Calculated properties

Within r2SCAN+rVV10 with HSE06 band edges, a film of YAg(100) [Pm-3m] on LiCoO2(10-14) [R-3m] (remark: this method failed a lab check: a barrier's change between two metals on one substrate) is found to have an electron barrier of 1.31 eV and a hole barrier of 2.94 eV.

Sr5Ga2 (Ibam) was studied in r²SCAN, where its interband ε2 (0.5 eV) equals 30, its interband ε2 (0.75 eV) equals 33, its interband ε2 (1 eV) equals 28, its interband ε2 (1.25 eV) equals 24, its interband ε2 (1.5 eV) equals 27 and its interband ε2 (2 eV) equals 16.

Within HSEsol, γ-Ni2SiO4 is found to have a calculated band gap of 4.79 eV.

Within r2SCAN+U, LiMn(SO4)F (#2) is found to have a magnetic moment of 0.00 μB per atom.

CsGdCrS3 (#63) was studied in HSE, where its calculated least direct gap equals 2.23 eV.

Within HSE, L21 NbRu2Al (-1.6% strain applied along the [001] axis) is found to have a lowest optical phonon at the zone centre (negative if imaginary) of 212.9 cm⁻¹.

Within r²SCAN, Cs2ZrBr5I (I4mm) (+0.8% biaxial strain in the (100) plane) (remark: without LO-TO splitting) is found to have a highest zone-center phonon of 225 cm⁻¹.

LaScPt2Zn2 (#164) was studied in r²SCAN, where its volume equals 19.7 Å³ per atom.

Ba2VO4 (#14) was studied in r2SCAN+U, where its gap slope with pressure equals -1.0 meV/GPa, its calculated gap slope with log volume equals 0.06 eV, its calculated least direct gap slope with log volume equals -0.09 eV, its log moment slope with log volume equals 0.11 and its hydrostatic bulk modulus equals 67.4 GPa.

Within r2SCAN+rVV10, CdMnTe2 (#25) (remark: not the ground state) is found to have a volume of 33.1 Å³ per atom.

SrNi5Si3 (#63) was studied in r²SCAN, where its reflectance (450 nm) equals 50 %, its reflectance (550 nm) equals 56 %, its reflectance (633 nm) equals 59 % and its reflectance (650 nm) equals 59 %.

Within r²SCAN, HfB2O5 (P21/c) is found to have a formation energy of -3.04 eV per atom.

Within HSE, Li on Cd's site in MgCd3Te4 (Amm2) (site 4e at 0.5 0.25 0.25) (remark: further charges may be stable) is found to have a transition level above valence band (+1/-1) of 0.10 eV and a transition level below conduction band (+1/-1) of 1.82 eV.

LaPdAl11 (#12) was studied in r²SCAN, where its unscreened plasma energy of free electrons equals 5.93 eV, its least unscreened plasma energy over polarisations equals 4.83 eV, its lowest plasmon equals 14.91 eV, its plasmonic quality −ε1/ε2 at 633 nm equals 0.95, its sunlight absorbed by an opaque piece equals 21 % and its daylight through a 10 nm film equals 13 %.

Within r2SCAN+rVV10, In2Te2Se (#9) (at T = 600 K) is found to have a median free path (heat carriers) of 23 nm, a median speed (heat carriers) of 1.5 km/s and a median lifetime (heat carriers) of 14 ps.

Rh2CuB (#63) was studied in r²SCAN, where its wavelength (dip in reflectance) equals 720 nm and its reflectance (dip in reflectance) equals 51 %.